Within r2SCAN meta-GGA, Cs$_{2}$UO$_{2}$Cl$_{4}$ (space group No. 12) is found to have a unit-cell volume (18 atoms) of 535.0 Å³. NaErMgCl$_{6}$ (space group No. 43) was studied in r²SCAN+rVV10, where its unit-cell volume (Z = 8) equals 1868 Å³. RuSiO$_{6}$ (space group No. 147) was studied in r²SCAN+rVV10, where its unit-cell volume (Z = 4) equals 485.4 Å³. Within PET-MAD-S 1.6 (machine-learned potential), HfW3Ge2Si6 (space group Cm) is found to have a unit-cell volume of 344.1 Å³ and a number of formula units Z of 2. Within PBE+D3(BJ), WMoSeTe$_{3}$ (space group No. 6) is found to have a unit-cell volume of 280.1 Å³, a number of formula units Z of 2 and a volume per atom of 23.34 Å³. Li2Ni3O5 (space group C2/m) was studied in r²SCAN+U, where its unit-cell volume (Z = 2) equals 169.8 Å³ and its volume per atom equals 8.490 Å³. Within r2SCAN meta-GGA, SrZnNiSi$_{2}$N (space group No. 22) is found to have a unit-cell volume of 372.8 Å³ and a number of formula units Z of 4. Within DFT (PBEsol), TaCu$_{3}$ (space group No. 187) is found to have a unit-cell volume (Z = 1) of 53.36 Å³ and a volume per atom of 13.34 Å³. Within CAM-B3LYP, CsMg4SbBi2 (space group P4/mmm) is found to have a unit-cell volume (8 atoms) of 267.9 Å³. Be$_{2}$Ga$_{2}$Te$_{5}$ (space group No. 5) was studied in r2SCAN meta-GGA, where its unit-cell volume (Z = 2) equals 498.4 Å³. Within HSE06 hybrid DFT, TiMo$_{5}$Sb$_{2}$ (space group No. 115) is found to have a unit-cell volume (Z = 1) of 129.6 Å³ and a volume per atom of 16.20 Å³. Ga$_{4}$Te$_{3}$S (space group No. 8) was studied in r²SCAN+D3(BJ), where its unit-cell volume (16 atoms) equals 451.8 Å³.